DFT results

When F8 Li2 Lu1 Y1 (I-4) is calculated with WC, the Debye temperature from elastic constants is 340.9 K.
We ran DFT (PBEsol) on Ir1 Mo1 Pt1 (I4mm) and found that its Debye temperature from elastic constants is 393.2 K.